DFT results

We ran vdW-DF-cx on monoclinic WTi3O8 (P2/m, No. 10) and found that its conventional cell volume is 127.8 Å³ and its number of atoms in the cell is 12.
When Al3InAs4 (P-43m) is calculated with GGA-PBE, the cell volume is 199.1 Å³ and the number of formula units Z is 1.
We ran GGA-PBEsol on Cs2AgBiBr6 double perovskite and found that its conventional cell volume (Z = 4) is 1400 Å³ and its volume per atom is 35.01 Å³.
When Sc3SiB5 (Amm2) is calculated with r2SCAN+rVV10, the conventional cell volume (18 atoms) is 197.8 Å³.
We ran r2SCAN meta-GGA on orthorhombic Zr3InN (Cmcm, No. 63) and found that its volume of the unit cell is 370.8 Å³ and its number of formula units Z is 4.
We ran r2SCAN meta-GGA on hexagonal Sc2CrTaN4 (P63/mmc, No. 194) and found that its volume of the conventional unit cell is 165.6 Å³ and its number of atoms in the cell is 16.
We ran r2SCAN meta-GGA on hexagonal Hf3Ir3GaGe2 (P-62m, No. 189) and found that its unit cell volume is 147.2 Å³, its number of atoms in the cell is 9 and its volume per atom is 16.36 Å³.
When TiMo4Ru (C2/m) is calculated with r2SCAN meta-GGA, the cell volume V is 184.3 Å³ and the number of atoms in the cell is 12.
We ran PET-MAD-S 1.6 (machine-learned potential) on TiIrRhIn (I-4m2) and found that its unit cell volume (8 atoms) is 124.8 Å³ and its volume per atom is 15.60 Å³.
We ran SCAN on Ga2SbSe (P4/mmm) and found that its cell volume V (Z = 1) is 87.34 Å³.
We ran SevenNet-l3i5 (machine-learned potential) on tetragonal YSc2InN4 (I4/mmm, No. 139) and found that its unit cell volume is 205.4 Å³ and its number of atoms in the cell is 16.
We ran GGA-PBE on rhombohedral ScBi2MnO6 (R3, No. 146) and found that its unit cell volume (hexagonal axes, 30 atoms) is 401.0 Å³ and its volume per atom is 13.37 Å³.
We ran MS2 on Cd2Y (Fd-3m) and found that its cell volume (24 atoms) is 563.0 Å³.
We ran DFT-LDA on KNaCa2Cl2Br4 (Amm2) and found that its unit cell volume is 539.7 Å³ and its number of atoms in the cell is 20.
When LaFe3CoP12 (R-3) is calculated with r2SCAN meta-GGA, the unit cell volume (hexagonal axes) is 711.4 Å³ and the number of formula units Z is 3.
When rhombohedral HgCd4STe4 (R3m, No. 160) is calculated with HSE06 hybrid DFT, the conventional cell volume (hexagonal axes) is 997.6 Å³ and the number of formula units Z is 3.